YCu3Pt4O12 (Im-3) was studied in r²SCAN, where its d ln M/d ln V equals 0.35 and its B equals 230 GPa.

Within r²SCAN, Ni₉FeSi₂ (P4/mmm, tetragonal) is found to have a d ln M/d ln V of 0.64 and a B of 229 GPa.

Cr₄CoCuS₈ (F4̄3m, cubic) was studied in r²SCAN, where its d ln M/d ln V equals 0.58 and its B equals 93.4 GPa.

Mn₃B (I4̄, tetragonal) was studied in r²SCAN, where its d ln M/d ln V equals 2.08 and its B equals 131 GPa.